Calculations on Ir(111) on VC(110) (rock salt structure) with r²SCAN+rVV10 yield an equilibrium interfacial distance d_0 of 1.73 Å.
With r²SCAN+rVV10, we obtain for Rh(111) on V-ended SrVO3(001) (cubic perovskite structure) an equilibrium interfacial distance d_0 of 2.07 Å.
Calculations on the SnO₂(110) (rutile structure)–Ir(001) interface with r²SCAN+rVV10 yield an equilibrium interfacial distance d_0 of 1.59 Å.
With r²SCAN+rVV10, we obtain for the LaGaO₃(010) (orthorhombic perovskite structure)–Ni(001) interface an equilibrium interfacial distance d_0 of 1.56 Å.
Calculations on the B-terminated TaB₂(0001) (aluminium diboride structure)–Mo(110) interface with r²SCAN+rVV10 yield an equilibrium interfacial distance d_0 of 1.90 Å.
Calculations on Ni(001) on C(110) (diamond structure) with r²SCAN+rVV10 yield an equilibrium interfacial distance d_0 of 1.66 Å.
Calculations on Ta(110) on BaO-ended BaZrO3(001) (cubic perovskite structure) with r²SCAN+rVV10 yield an equilibrium interfacial distance d_0 of 2.44 Å.
Calculations on the PbWO₄(001) (scheelite structure)–Ti(0001) interface with r²SCAN+rVV10 (remark: the interface didn't stay intact) yield an equilibrium interfacial distance d_0 of -0.16 Å.
With r²SCAN+rVV10, we obtain for the ZrO₂(1̄11) (baddeleyite structure)–Cr(110) interface an equilibrium interfacial distance d_0 of 1.33 Å.
With r²SCAN+rVV10, we obtain for the ZrO₂(100) (polar orthorhombic hafnia structure)–Pb(111) interface an equilibrium interfacial distance d_0 of 2.73 Å.
With r²SCAN+rVV10, we obtain for the LaAlO₃(112̄0) (rhombohedral perovskite structure)–Pt(001) interface an equilibrium interfacial distance d_0 of 1.90 Å.
With r²SCAN+rVV10, we obtain for Ag(111) on BN(0001) (layered boron nitride structure) an equilibrium interfacial distance d_0 of 3.40 Å.
With r²SCAN+rVV10, we obtain for Fe(110) on YOF(0001) (rhombohedral oxyfluoride structure) an equilibrium interfacial distance d_0 of 2.26 Å.
Calculations on the BeO(101̄0) (wurtzite structure)–Pb(001) interface with r²SCAN+rVV10 yield an equilibrium interfacial distance d_0 of 3.20 Å.
With r²SCAN+rVV10, we obtain for CuPd(110) on HfO2(210) (polar orthorhombic hafnia structure) an equilibrium interfacial distance d_0 of 1.77 Å.
With r²SCAN+rVV10, we obtain for the Sr-terminated SrHfO₃(010) (orthorhombic perovskite structure)–Ti(0001) interface an equilibrium interfacial distance d_0 of 2.48 Å.
With r²SCAN+rVV10, we obtain for Fe(110) on LaScO3(010) (orthorhombic perovskite structure) an equilibrium interfacial distance d_0 of 1.67 Å.
With r²SCAN+rVV10, we obtain for the MgB-terminated MgB₂(101̄4) (aluminium diboride structure)–Bi(0001) interface an equilibrium interfacial distance d_0 of 1.65 Å.
With r²SCAN+rVV10, we obtain for the TaN(110) (rock salt structure)–Ag(111) interface an equilibrium interfacial distance d_0 of 2.37 Å.
With r²SCAN+rVV10, we obtain for Pt(001) on Li2CO3(001) (zabuyelite structure) an equilibrium interfacial distance d_0 of 2.44 Å.
Calculations on the Ca-terminated CaZrO₃(010) (orthorhombic perovskite structure)–Rh(001) interface with r²SCAN+rVV10 yield an equilibrium interfacial distance d_0 of 2.29 Å.
Calculations on the CaTiO₃(001) (orthorhombic perovskite structure)–In(101) interface with r²SCAN+rVV10 yield an equilibrium interfacial distance d_0 of 2.43 Å.
Calculations on Na(110) on TiO2-ended SrTiO3(001) (cubic perovskite structure) with r²SCAN+rVV10 yield an equilibrium interfacial distance d_0 of 1.65 Å.
Calculations on RuAl(110) on SrO-ended SrTiO3(001) (cubic perovskite structure) with r²SCAN+rVV10 yield an equilibrium interfacial distance d_0 of 2.42 Å.